DFT results

At the r²SCAN level, the (10$\bar{1}$0) surface plane of Hf$_3$V$_2$Ge$_3$ [No. 193] (remark: on (10−10), next to V) shows a NH$_3$ dissociation barrier relative to the adsorbed molecule at the r2SCAN level of 0.70 eV and a r2SCAN TS energy for NH$_3$ dissociation relative to the gas-phase molecule and clean surface of -0.242 eV.